First-principles data

Calculations on green phase BaSm2CuO5 with r2SCAN+U yield a unit cell volume of 520.2 Å³, a number of atoms in the cell of 36 and a volume per atom of 14.45 Å³.